DFT results

1. rutile (TiO2), interstitial arsenic atom: r²SCAN with HSE06 band edges (remark: further charges may be stable) unpaired electrons (charge +5) 0.00, unpaired electrons (charge +1) 0.00, unpaired electrons (charge 0) 1
2. BN0.923As0.077 (F-43m), random alloy: r2SCAN volume 6 Å³ per atom